crystal	symmetry	theory	undoped conductivity over relaxation time (a, 600 K) [×10¹⁸ per Ω m s]	undoped conductivity over relaxation time (a, 900 K) [×10¹⁸ per Ω m s]	undoped conductivity over relaxation time (c, 600 K) [×10¹⁸ per Ω m s]	undoped conductivity over relaxation time (c, 900 K) [×10¹⁸ per Ω m s]
CdSiSb2	I-42d	HSE06+SOC	0.00054	0.020	0.00064	0.022